r²SCAN gives MnFe4IrSi2 (P-4m2) an elastic stiffness constant C11 of 343 GPa, an elastic stiffness constant C12 of 75.1 GPa, an elastic stiffness constant C13 of 174 GPa, an elastic stiffness constant C33 of 224 GPa, an elastic stiffness constant C44 of 128 GPa and an elastic stiffness constant C66 of 15.6 GPa. r2SCAN+rVV10 predicts that monoclinic molybdic oxide (Pc) has a Mo–O nearest-neighbor distance of 1.69 Å. r²SCAN predicts that luzonite-type Ga3InN4 has a per-axis rms displacement of In atoms from equilibrium at 298 K of 0.063 Å, a per-axis rms displacement of Ga atoms from equilibrium at 298 K of 0.061 Å and a per-axis rms displacement of N atoms from equilibrium at 298 K of 0.065 Å. r²SCAN gives Cu2O3 (Fdd2) an atomic volume of 9.8 Å^3/atom.